DFT results

crystal; symmetry; functional; remark; result
NaLiCu2S2; Imm2; r2SCAN+D3(BJ); -; mean electron mass 0.20 m_e
Pd₅Sc₄Sr; P4/mmm; r2SCAN meta-GGA; -; "permittivity at 633 nm (ε1) -4.8; permittivity at 633 nm (ε2) 6.6"
1L MoTe₂ supported on Y(101̄0); -; r2SCAN+rVV10; the sheet didn't stay whole; "unrelaxed work of separation 1.757 J/m²; spacing 2.346 Å; work function of the contact 3.454 eV; change of vacuum level on adding the sheet 0.949 eV"
Bi₂Au₂Ca₃; Immm; r2SCAN+rVV10; -; volume 28 Å³/atom
Mn3SeO8; P2; SevenNet-l3i5 (machine-learned potential); not the ground state; volume 10 Å³/atom
CuGe₃P₄; Pmn2₁; r2SCAN meta-GGA; -; "field gradient Vzz (Cu) -1.75 ×10²¹ V/m²; field gradient's asymmetry (Cu) 0.20; quadrupole coupling size (Cu) 9.33 MHz; highest NQR line (Cu) 4.69 MHz"
V₄SrCs₂O₁₂; P4/mmm; r2SCAN meta-GGA; -; "mean Bader charge (Cs) 0.90 e; mean Bader charge (Sr) 1.72 e; mean Bader charge (V) 2.26 e; mean Bader charge (O) -1.05 e"
IrZrSc; Pnma; r2SCAN meta-GGA; -; "plasma frequency 2.83 eV; rms Fermi velocity 2.64 ×10⁵ m/s; resistivity times mean free path 17.4 ×10⁻¹⁶ Ω m²; lowest plasma frequency 2.28 eV; highest plasma frequency 3.57 eV; resistivity times mean free path along best axis 11.4 ×10⁻¹⁶ Ω m²"